r²SCAN+rVV10 with HSE06 band edges gives P63/mmc Ti(0001) on Fm-3m RbCl(100) (remark: this method failed a lab check: a barrier's change between two metals on one substrate) a Schottky barrier height for electrons of 0.441 eV and a Schottky barrier height for holes of 5.85 eV.

HISS predicts that VWPt2 (C2/m) has a density of states within about 0.4 eV of the Fermi energy of 0.426 states/eV per atom.

r²SCAN+rVV10 predicts that Ir(001) on Pd2Si(0001) (Fe2P structure) has an interfacial cleavage energy of 4.06 J/m², a work of adhesion (capped at twice the metal surface energy) of 4.06 J/m², a contact angle of 82 deg and an interfacial distance of 1.64 Å.

PBEsol+DMFT gives HfVSb (I4/mmm) a largest paramagnetic-state d-shell local moment at long times of 0.239 μB, a largest unscreened (instantaneous) d-shell local moment of 1.847 μB and a m*/m$_{band}$ of 1.228.

rev-vdW-DF2 gives AgAuGa2O4 (C2) an E$_{form}$ of -1.09 eV per atom.

r2SCAN predicts that orthorhombic Lu$_2$ZrO$_5$ (Cmcm) has a Fröhlich coupling constant α for electrons of 1.75, a polaron binding energy E$_{pol}$ (electron) of 136 meV, an e⁻ polaron eff. mass of 0.69 m_0, a hole polaron coupling constant (Froehlich alpha) of 3.37, a binding energy of the hole polaron of 269 meV and a polaron mass for holes of 4.0 m_0.

r²SCAN+rVV10 predicts that monoclinic BaMnSe$_3$ (P2$_1$/m) has a ρλ figure of merit along the worst transport axis of 87.8 ×10⁻¹⁶ Ω m² and a spin polarization of the current of 100 %.

r2SCAN predicts that tetragonal MgMn$_2$RuC (P4/mmm) has an E$_{form}$ of -0.12 eV per atom.